First-principles data

ScInAlN3 (space group P3m1, no. 156) was studied in DFT-LDA, where its conventional cell volume equals 62.37 Å³ and its number of atoms in the cell equals 6.
Within HSE06 hybrid DFT, Li8SnO6 (space group Cm, no. 8) is found to have a conventional cell volume of 297.9 Å³ and a number of atoms in the cell of 30.
Within r2SCAN+rVV10, Na3MgSbS (space group P4/nmm, no. 129) is found to have a conventional cell volume of 306.5 Å³ and a number of formula units Z of 2.
SrLaCuO4 (space group I4mm) was studied in r2SCAN meta-GGA, where its conventional cell volume (14 atoms) equals 183.9 Å³.
Within r2SCAN meta-GGA, LiAlO2 (space group P3m1, no. 156) is found to have a conventional cell volume (Z = 1) of 39.36 Å³ and a volume per atom of 9.841 Å³.
MgPb2Se3 (space group P-3m1, no. 164) was studied in r2SCAN+SOC, where its conventional cell volume (Z = 2) equals 316.1 Å³ and its volume per atom equals 26.34 Å³.
Ag3InS2 (space group Ibam, no. 72) was studied in GGA-PBEsol, where its conventional cell volume (Z = 4) equals 583.0 Å³ and its volume per atom equals 24.29 Å³.
Within PET-OMAD-S (machine-learned potential), Mg2SnSiN4 (space group I-4) is found to have a conventional cell volume of 196.0 Å³ and a number of atoms in the cell of 16.
Within r2SCAN meta-GGA, Pt2Sn3 (space group P21/m, no. 11) is found to have a conventional cell volume (Z = 2) of 228.5 Å³.
Within SevenNet-l3i5 (machine-learned potential), Zr2TaNbO8F2 (space group P2, no. 3) is found to have a conventional cell volume of 193.8 Å³ and a number of formula units Z of 1.
Pd2Ni3GeSi3 (space group Amm2, no. 38) was studied in vdW-DF2, where its conventional cell volume (18 atoms) equals 261.9 Å³.
Within r2SCAN meta-GGA, Ti2Nb3B2 (space group Pmmn, no. 59) is found to have a conventional cell volume (14 atoms) of 192.8 Å³.
Ba2SrCaCu (space group P4/mmm, no. 123) was studied in vdW-DF-cx, where its conventional cell volume equals 215.9 Å³ and its number of atoms in the cell equals 5.
W2Mo3Ni (space group Cm, no. 8) was studied in r2SCAN+rVV10, where its conventional cell volume (Z = 2) equals 180.0 Å³.
Within MACE-MPA-0 (machine-learned potential), Ti2Pt2Ag2InAl (space group P-4m2, no. 115) is found to have a conventional cell volume of 133.5 Å³, a number of atoms in the cell of 8 and a volume per atom of 16.69 Å³.
CaY2Au3 (space group P4/mmm, no. 123) was studied in r2SCAN meta-GGA, where its conventional cell volume equals 139.8 Å³ and its number of formula units Z equals 1.
TbRhBi (space group F-43m, no. 216) was studied in r2SCAN meta-GGA, where its conventional cell volume (12 atoms) equals 292.0 Å³.
HfNbCu2 (space group Pm-3m, no. 221) was studied in r2SCAN meta-GGA, where its conventional cell volume equals 252.5 Å³, its number of atoms in the cell equals 16 and its volume per atom equals 15.78 Å³.
InGeP (space group R3m) was studied in HSE06 hybrid DFT, where its conventional cell volume (hexagonal axes, Z = 3) equals 208.9 Å³.
VGe2 (space group I4/mmm, no. 139) was studied in DFT-LDA, where its conventional cell volume (6 atoms) equals 83.65 Å³.
Y6WO12 (space group R-3, no. 148) was studied in r2SCAN+rVV10, where its conventional cell volume (hexagonal axes, Z = 3) equals 763.0 Å³.
Within GGA-PBEsol, ordered AlP0.75Sb0.25 (space group Amm2, no. 38) is found to have a conventional cell volume of 359.6 Å³, a number of atoms in the cell of 16 and a volume per atom of 22.48 Å³.
K2PdCl3Br (space group Amm2, no. 38) was studied in r2SCAN meta-GGA, where its conventional cell volume equals 424.2 Å³, its number of formula units Z equals 2 and its volume per atom equals 30.30 Å³.
Within r2SCAN meta-GGA, RbHf2S4 (space group P21/m) is found to have a conventional cell volume (Z = 2) of 371.3 Å³.
WNi3Cu2 (space group P4/mmm) was studied in AM05, where its conventional cell volume equals 69.19 Å³ and its number of atoms in the cell equals 6.
Within DFT-LDA, ReSSe (space group P63mc, no. 186) is found to have a conventional cell volume (6 atoms) of 106.0 Å³.
Mg2FeWO6 (space group R3) was studied in GGA-PBE, where its conventional cell volume (hexagonal axes) equals 324.9 Å³ and its number of atoms in the cell equals 30.
LiMgTiOsO6 (space group R3) was studied in r2SCAN meta-GGA, where its conventional cell volume (hexagonal axes, Z = 3) equals 303.3 Å³.
Within rVV10, CdSnSe2 (space group P4/mmm, no. 123) is found to have a conventional cell volume of 105.3 Å³ and a number of atoms in the cell of 4.
LiLaZn4Ge4 (space group P4mm, no. 99) was studied in GGA-PBEsol, where its conventional cell volume equals 187.9 Å³, its number of atoms in the cell equals 10 and its volume per atom equals 18.79 Å³.
WRh3 (space group P63/mmc, no. 194) was studied in PET-MAD-S 1.6 (machine-learned potential), where its conventional cell volume equals 112.9 Å³ and its number of atoms in the cell equals 8.
Within PET-OMAD-S (machine-learned potential), VWSi2C4 (space group P3m1, no. 156) is found to have a conventional cell volume of 89.04 Å³ and a number of atoms in the cell of 8.